First-principles data

HSE12s predicts that HfRu2Ge2 in I4/mmm has a volume of the conventional unit cell (Z = 2) of 162.1 Å³. r2SCAN+rVV10 gives K2TaNbO4 in Pmma a volume of the conventional unit cell (16 atoms) of 199.4 Å³.